First-principles data

With PET-OMAD-S+D3(BJ) (machine-learned potential), we obtain for ordered Mg0.25Cd0.75Te in #115 a conventional cell volume of 261.9 Å³, a number of atoms in the cell of 8 and a volume per atom of 32.74 Å³.
Calculations on AlAsO4 in I-4 with PBE yield a unit cell volume (12 atoms) of 204.6 Å³.
Calculations on BaSrTiPbO6 in #25 with PBE yield a volume of the conventional unit cell (10 atoms) of 147.0 Å³ and a volume per atom of 14.70 Å³.
With r2SCAN, we obtain for TaVCr in #74 a conventional cell volume of 171.4 Å³ and a number of atoms in the cell of 12.
With MACE-MPA-0 (machine-learned potential), we obtain for Ti2Nb2C3 in R-3m a cell volume (hexagonal axes, 21 atoms) of 248.9 Å³.
With r2SCAN, we obtain for AuCu2 in #141 a unit cell volume (Z = 8) of 325.6 Å³.
With r2SCAN+rVV10, we obtain for ordered AuI0.5Cl0.5 in #67 a volume of the conventional unit cell (16 atoms) of 452.0 Å³.
Calculations on tungsten digermanide in #139 with r2SCAN-L yield a conventional cell volume (6 atoms) of 91.92 Å³.